Simulation summary

With DFT-LDA, we obtain for BaO₃Ta [Pm-3m] a conventional cell volume (Z = 1) of 65.94 Å³ and a volume per atom of 13.19 Å³.
With PET-OMat-S (machine-learned potential), we obtain for PtW₅ [Cmmm] a unit cell volume (12 atoms) of 193.0 Å³.
With r²SCAN, we obtain for CaMn2F6 [P42/mnm] a cell volume of 250.4 Å³ and a number of formula units Z of 2.
With r²SCAN, we obtain for CuNi₄Zr [F-43m] a cell volume (Z = 4) of 296.4 Å³ and a volume per atom of 12.35 Å³.